[r2SCAN+rVV10] Mo2SeS3 (P3m1): highest mode slope = 2.6 cm-1/GPa, highest mode Gruneisen parameter = 0.23, least Gruneisen parameter of modes from 50 cm-1 = 0.23, bulk modulus = 41 GPa
[HSE] wurtzite GaN (P63mc), Zr on Ga's site (remark: shallow levels aren't counted): only stable charge = 1 e
[MACE-MPA-0 (machine-learned potential)] Sc3Rh3Ge2Si (P-62m): lowest optical phonon at the zone centre (negative if imaginary) = 91.95 cm⁻¹
[r2SCAN+rVV10] BaSrPI (R3m): mean Bader charge (Ba) = 1.34 e, mean Bader charge (Sr) = 1.46 e, mean Bader charge (P) = -1.97 e, mean Bader charge (I) = -0.84 e
[r²SCAN] tetragonal TiNbNiAu (P4mm, No. 99): bulk modulus = 180 GPa
[r2SCAN + SOC] monoclinic Ba5Cd2Sb4O2 (C2/m, No. 12) (remark: The undoped crystal's own electrons and holes change the coefficient by 10 μV/K or more up to 10¹⁸ per cm³ at 300 K, up to 10²⁰ at 600 K and up to 10²⁰ at 900 K, and the second set's often at heavier doping and lower temperature too. Those values, of which some even have their sign reversed, hang on the gap, and on giving electrons and holes the same relaxation time. r2SCAN usually makes a gap too narrow. HSE06 gives these bands a gap of 0.37 eV): undoped conductivity over relaxation time (third, 300 K) = 0.035 ×10¹⁸ per Ω m s, undoped conductivity over relaxation time (third, 600 K) = 0.34 ×10¹⁸ per Ω m s, undoped conductivity over relaxation time (third, 900 K) = 0.73 ×10¹⁸ per Ω m s
[r2SCAN+U] Cr4OF11 (P1): bulk modulus = 50 GPa
[r²SCAN] tetragonal AgAl8 (I4/mmm, No. 139): permittivity at 633 nm (ε1) = -39, permittivity at 633 nm (ε2) = 30